DFT results

DFT (PBEsol) predicts that rhombohedral perovskite NbKO₃ has a cell volume (hexagonal axes, 15 atoms) of 192.3 Å³.

DFT (r2SCAN) predicts that NiAs-type PtSn [P63/mmc] has a cell volume V of 81.12 Å³ and a number of atoms in the cell of 4.

DFT (r2SCAN) predicts that Ir₅Nb₄Zr [No. 123] has a unit-cell volume of 161.7 Å³ and a number of formula units Z of 1.

DFT (r2SCAN) gives Fe2CoGa5 [P4/mmm] a conventional cell volume (Z = 1) of 106.7 Å³.

EAM (force field) gives CoTi₂ [No. 140] (remark: doubtful: it relaxed to a cell whose proportions differ from the given one's by over 8%) a conventional cell volume of 186.9 Å³ and a number of formula units Z of 4.

DFT (PBE) gives cubic ZrBaO₃ [No. 221] a cell volume V (5 atoms) of 76.01 Å³ and a volume per atom of 15.20 Å³.

r2SCAN+rVV10 predicts that TiCu₂Tl₂Te₄ [No. 21] has a volume of the conventional unit cell of 506.3 Å³, a number of atoms in the cell of 18 and a volume per atom of 28.13 Å³.

SevenNet-l3i5 (machine-learned potential) predicts that Ga8Pb [I4/mmm] has a unit cell volume (Z = 2) of 372.3 Å³ and a volume per atom of 20.68 Å³.